Calculated properties

When amorphous Sb40S50Te10 is calculated with r²SCAN+rVV10 (remark: a learned potential made the glass), the harmonic heat capacity (100 K) is 0.213 J/(g K), the harmonic heat capacity (150 K) is 0.257 J/(g K), the harmonic heat capacity (200 K) is 0.281 J/(g K), the harmonic heat capacity (250 K) is 0.294 J/(g K), the harmonic heat capacity (300 K) is 0.302 J/(g K) and the harmonic heat capacity (400 K) is 0.310 J/(g K). When monoclinic C10H16I2N2O2 (space group P2_1/c, monoclinic) is calculated with r²SCAN+rVV10, the energy above hull is 116 meV/atom, the cohesive energy is 4.46 eV/atom, the density is 2.21 g/cm³ and the formation energy with spin-orbit coupling is -0.310 eV/atom. When trigonal Hf3ZrN2S2 (space group P3m1, trigonal) is calculated with hybrid DFT (HSE06), the density of states within about 0.2 eV of the Fermi level is 0.341 states/eV per atom. When tetragonal Li2CaTiO4 (space group I-42m, tetragonal) is calculated with DFT (r2SCAN), the volume is 11.1 Å³/atom. We ran r²SCAN with HSE06 band edges on NbN on top of AlN (000-1) (remark: this method failed its lab check) and found that its electron barrier is 1.33 eV and its hole barrier is 4.28 eV. We ran r²SCAN with spin–orbit coupling on electrons in MgIn2SnO6 (space group R3) and found that its Seebeck coefficient at 300 K (doping 1e+18 per cm³) is -316 μV/K, its Seebeck coefficient at 300 K (doping 1e+19 per cm³) is -138 μV/K and its Seebeck coefficient at 300 K (doping 1e+20 per cm³) is -37 μV/K. We ran SevenNet-0 (machine-learned potential) on trigonal SrMg2P2O8 (space group P-3, trigonal) (remark: without LO-TO splitting) and found that its highest zone-center phonon is 1144 cm-1. We ran hybrid DFT (HSE06) on tetragonal ZnSiSb2 (space group I-42d, tetragonal) and found that its calculated least direct gap is 1.30 eV. We ran DFT (LDA) on LaPt2As2 (space group I4/mmm) and found that its formation energy is -0.91 eV/atom. We ran DFT (PBEsol) on hexagonal V5MoN6 (space group P-62m, hexagonal) and found that its density of states within about 0.4 eV of the Fermi level is 0.238 states/eV per atom, its shear modulus (Hill average) is 288.3 GPa, its Young's modulus (Hill average) is 685.0 GPa, its elastic constant C11 is 709.4 GPa, its elastic constant C12 is 171.2 GPa and its elastic constant C13 is 153.9 GPa. We ran r²SCAN with spin–orbit coupling on rhombohedral Ag2Zn(CO3)2 (space group R-3, rhombohedral) and found that its valence spin splitting is 0.00 meV, its valence spin splitting coefficient α is 0.00 eV Å, its conduction spin splitting is 0.00 meV and its conduction spin splitting coefficient α is 0.00 eV Å. When electrons in monoclinic Y2O3 (space group C2/m) is calculated with HSE06 with spin–orbit coupling, the highest power factor over relaxation time (300 K) is 4.1 ×10¹⁰ W/(m K² s), the highest power factor over relaxation time (600 K) is 11 ×10¹⁰ W/(m K² s) and the highest power factor over relaxation time (900 K) is 18 ×10¹⁰ W/(m K² s). We ran hybrid DFT (HSE06) on monoclinic BiPS4 (space group P2_1/c, monoclinic) and found that its calculated layer band gap is 2.93 eV. When triclinic MgSb2O2(PO4)2 (space group P1, triclinic) is calculated with DFT (r2SCAN), the calculated gap slope with log volume is 5.11 eV and the calculated least direct gap slope with log volume is 4.88 eV. When Mg_i in zinc-blende ZnSe is calculated with a hydrogen-like model (on r²SCAN's band mass) (remark: a hydrogen-like estimate), the defect's donor level, below the conduction-band bottom is 0.02 eV and the defect's deepest level, from the nearer band edge is 0.08 eV. We ran DFT (r2SCAN) on CaNiAl5 (space group P4/mmm) and found that its formation energy is -0.32 eV/atom.